{"compound": "Ca3MnO4", "space_group": "C2/m", "method": "GGA-PBEsol", "remark": "other calculations of this phase find no net moment", "net magnetic moment [μB per formula unit]": 5.00}
{"compound": "ZnIr2Se4", "space_group": "Fd-3m", "method": "r²SCAN", "total magnetic moment per formula unit [μB]": 0.00}
{"compound": "InSnS2", "space_group": "R-3m", "method": "r²SCAN", "total magnetic moment per formula unit [μB]": 0.00}
{"compound": "Bi7CuNi3AsO24", "space_group": "Cmme", "method": "r2SCAN+U", "remark": "the magnetic order is undecided", "net magnetic moment [μB/formula unit]": 1.41}
{"compound": "Zr2IrCo", "space_group": "R-3m", "method": "HSE12s", "magnetic moment per formula unit [μB]": 0.00}
{"compound": "ThOsO4Cl4", "space_group": "F-43m", "method": "r2SCAN+rVV10", "net moment [μB/formula unit]": 0.00}
{"compound": "Mn3Fe3PtCo", "space_group": "P4mm", "method": "r²SCAN", "remark": "another spin order may be lower", "net moment [μB/formula unit]": 22.2}
{"compound": "Pd13Au3", "space_group": "Amm2", "method": "r²SCAN", "magnetic moment [μB per formula unit]": 4.02}